[r2SCAN] Ac2CaO6Tc [P21/c]: Curie-Weiss temperature θCW = -58 K
[r2SCAN] Ni2Sn2Sr [P4/nmm]: Sr 4d partial density of states at the Fermi level per eV per Sr atom = 0.45, Ni 3d partial density of states at the Fermi level per eV per Ni atom = 0.59, Sn 5s partial density of states at the Fermi level per eV per Sn atom = 0.037, Sn 5p partial density of states at the Fermi level per eV per Sn atom = 0.46
[r2SCAN] Y2MnS4 [Fd-3m]: formation energy = -2.02 eV per atom
[r²SCAN+rVV10] C26H26F2O2Ti [C2]: density of states effective mass for electrons = 16 m_0, effective conduction band density of states (300 K) = 1.7e+21 cm^-3, spacing of the two lowest CBs = 0.82 eV, hole effective mass = 8.0 m_0, m*_DOS,h = 5.6 m_0, Nv at 300 K = 3.3e+20 cm^-3
[r²SCAN and HSE06] AgLa2O6Pt [C2/m]: electronic dielectric constant = 6.92, ionic contribution to the dielectric constant = 14.8, optical refractive index = 2.63, birefringence = 0.584, normal-incidence reflectance below the band gap = 0.202, electronic polarizability = 21.9 Å³ per formula unit
[r²SCAN with spin–orbit coupling] InNbO3 [R-3], p-type conduction (remark: The undoped crystal's own electrons and holes change the coefficient by 10 μV/K or more up to 10¹⁸ per cm³ at 900 K, and the second set's often at heavier doping and lower temperature too. Those values hang on the gap, and on giving electrons and holes the same relaxation time. r2SCAN usually makes a gap too narrow. HSE06 gives these bands a gap of 1.53 eV): Seebeck coefficient α for a doping density of 1e+18/cm³ at 600 K = 513 μV/K, Seebeck coefficient α for a doping density of 1e+19/cm³ at 600 K = 317 μV/K, Seebeck coefficient α for a doping density of 1e+20/cm³ at 600 K = 140 μV/K, Seebeck coefficient α for a doping density of 1e+21/cm³ at 600 K = 39 μV/K
[r2SCAN] HfO [P-62m]: shear elastic modulus = 139 GPa, Young's modulus = 346 GPa
[r2SCAN] (2-1-12)-oriented GeSb6Ti10 surface [P-31m]: surface energy = 1.22 J m⁻²
[PBEsol] Ca2ScN3 [Immm] (remark: without LO-TO splitting): highest-frequency Γ mode without LO–TO splitting = 448 cm⁻¹
[r2SCAN] HfTa2Fe2CuInSb2 [Imm2]: shear elastic modulus = 85 GPa, Young's modulus = 215 GPa
[HSE06] Ga2Hf3 [P4/mbm], constrained to the Hf3Si2 lattice: DOS near EF (about ±0.2 eV) = 0.824 states/eV per atom
[r2SCAN] (0001)-oriented GdNiP surface [P63/mmc], terminated by a half layer of Gd over NiP, pattern: 1 of 2 that end so: Gd surface-atom displacement along the outward normal, referenced to the slab center = -0.32 Å